Calculated properties

| Compound | Space group | Case | Functional | Remark | Result |
|---|---|---|---|---|---|
| InCrVF6 | P312 | - | r2SCAN+U | - | field gradient Vzz (In) -2.93 ×10²¹ V/m²; field gradient's asymmetry (In) 0.00; quadrupole coupling size (In) 54.8 MHz; highest NQR line (In) 9.13 MHz; field gradient Vzz (Cr) 0.79 ×10²¹ V/m²; field gradient's asymmetry (Cr) 0.00 |
| CrSnS2 | Cm | - | r2SCAN+rVV10 | - | sizes of spin moments (with spin-orbit coupling, Cr) 2.64 μB |
| Ag4TiSe4 | I-42m | holes | HSE06 + spin-orbit coupling | - | highest power factor over relaxation time (300 K) 9.8 ×10¹⁰ W/(m K² s); highest power factor over relaxation time (600 K) 27 ×10¹⁰ W/(m K² s); highest power factor over relaxation time (900 K) 43 ×10¹⁰ W/(m K² s) |
| Ag$_2$GeO$_3$ | #44 | - | DFT-HSE06 | doubtful: it relaxed to a cell whose proportions differ from the given one's by over 8% | calculated smallest direct gap 1.459 eV |
| AgPtF$_5$ | #15 | - | DFT-r2SCAN | - | field gradient Vzz (Ag) -2.76 ×10²¹ V/m²; field gradient's asymmetry (Ag) 0.60 |
| Cs3InBr6 | P42/m | - | r2SCAN+rVV10 shifted to the HSE06 gap | - | onset of direct absorption at 1 per μm 4.03 eV; calculated onset above band gap 0.20 eV; onset of direct absorption at 10 per μm 4.48 eV; direct absorption at 589 nm 0.00 per μm; efficiency of an ideal solar cell 0.5 μm thick by direct absorption 0.0 % |
| Sc$_8$SbAs$_3$Te$_4$ | #166 | - | DFT-r2SCAN | - | nearest neighbours (Sc–As) 2.71 Å; nearest neighbours (Sc–Sb) 2.84 Å; nearest neighbours (Sc–Te) 2.92 Å |
| BaLa$_7$Mn$_8$O$_{24}$ | #221 | - | r2SCAN+U | - | magnetisation 0.76 T; spin polarisation at Fermi level 100 % |
| Na$_2$InBi$_5$ | #139 | (213) facet | r2SCAN+rVV10 | - | surface energy 0.42 J/m2 |
| RhPb$_2$ | #140 | - | DFT-PBEsol | - | lowest optical phonon at the zone centre (negative if imaginary) 67.74 cm⁻¹ |
| ordered CsBa$_{0.5}$Sr$_{0.5}$Cl$_3$ | #83 | - | DFT-PBEsol | - | elastic Debye temperature 160.2 K |
| NdYBr$_3$ | #12 | - | r2SCAN+rVV10 shifted to the HSE06 gap | - | refractive index at long wavelengths 2.79; electronic permittivity 7.76; refractive index at 589 nm 2.32; birefringence at long wavelengths 0.334; birefringence at 589 nm 0.553; onset of direct absorption at 1 per μm 1.22 eV |